Compound; Space group; Method; Result
ordered Si1.5Ge0.5C; Cm; GFN1-xTB (tight binding); "volume of the unit cell (24 atoms) 362.4 Å³; volume per atom 15.10 Å³"
K2Na13; P42/mnm; DFT (r2SCAN); "volume of the unit cell 1267 Å³; number of formula units Z 2"
Ba4Cu3ReO12; I4/mmm; r2SCAN+U; "volume of the unit cell 531.2 Å³; number of formula units Z 2"
K5LiAs2; R-3m; optB86b-vdW; "volume of the unit cell (hexagonal axes) 765.8 Å³; number of formula units Z 3"
MgCu2Sb2; P-4m2; r2SCAN+rVV10; "volume of the unit cell 107.9 Å³; number of atoms in the cell 5; volume per atom 21.58 Å³"
CsC8; Fddd; DFT (r2SCAN); "volume of the unit cell (72 atoms) 1017 Å³; volume per atom 14.12 Å³"
NiFe; Pm-3m; DFT (LDA); "volume of the unit cell 21.26 Å³; number of formula units Z 1"
ordered GaP0.75Sb0.25; Amm2; r2SCAN+SOC; volume of the unit cell (16 atoms) 356.2 Å³